First-principles data

Q: What does HSE06+D3 give for PbMgI4 (space group P2/m)?
A: The unit-cell volume is 218.1 Å³ and the number of atoms in the cell is 6.

Q: What does r2SCAN+rVV10 give for Ca3GeI8 (space group R-3m)?
A: The unit-cell volume (hexagonal axes, 36 atoms) is 1415 Å³.

Task: estimate the DFT-PBEsol result for Cd4N2Se (space group Cmcm).
Answer: unit-cell volume 472.4 Å³, number of atoms in the cell 28 and volume per atom 16.87 Å³

Task: estimate the PET-MAD-S 1.6 (machine-learned potential) result for MgCdS2 (space group P-4m2).
Answer: unit-cell volume (4 atoms) 95.83 Å³

Task: estimate the DFT-PBEsol result for SnGeO4 (space group I4_1md).
Answer: unit-cell volume 259.7 Å³, number of formula units Z 4 and volume per atom 10.82 Å³

Task: estimate the MACE-MPA-0 (machine-learned potential) result for ScTiPt4Al2 (space group P4/mmm) (remark: doubtful: it relaxed to a cell whose proportions differ from the given one's by over 8%).
Answer: unit-cell volume 125.3 Å³ and number of atoms in the cell 8

Task: estimate the DFT-r2SCAN result for In3Al2GaN6 (space group C2/m).
Answer: unit-cell volume 254.7 Å³ and number of formula units Z 2

Task: estimate the DFT-PBEsol result for NbIrSi2 (space group Pmc2_1).
Answer: unit-cell volume 114.7 Å³ and number of atoms in the cell 8

Task: estimate the DFT-r2SCAN result for Ba2ZrTiN4 (space group P4/nmm).
Answer: unit-cell volume 273.9 Å³ and number of formula units Z 2

Task: estimate the DFT-PBEsol result for La2SnN (space group R-3m).
Answer: unit-cell volume (hexagonal axes) 292.4 Å³, number of formula units Z 3 and volume per atom 24.36 Å³

Q: What does DFT-PBE give for Rb2AuAs (space group Cmcm)?
A: The unit-cell volume is 552.3 Å³, the number of formula units Z is 4 and the volume per atom is 34.52 Å³.

Task: estimate the PET-OMAD-S (machine-learned potential) result for AlP (space group P4_2/mnm).
Answer: unit-cell volume 171.3 Å³, number of formula units Z 4 and volume per atom 21.41 Å³